First-principles data

Li₂NiZrO₄ (I-4m2) by HSE06 -> theoretical energy band gap 4.29 eV
SrAgPt₂Sn (I-4m2) by PET-MAD-S 1.6 (machine-learned potential) -> C44 25.41 GPa, isotropic Poisson ratio (VRH) 0.387, longitudinal sound velocity v_l (polycrystalline) 3.402 km s⁻¹, shear sound speed (polycrystalline) 1.463 km s⁻¹, Debye temperature (elastic) 174.9 K